DFT results

Ba2KO6I [Fm-3m]; DD-RSH-CAM; calculated energy band gap: 7.20 eV
LiSrRu2O8 [C2/m]; DFT-r2SCAN; worst-axis ρ0λ: 197 ×10⁻¹⁶ Ω m²; spin polarization of the current: 100 %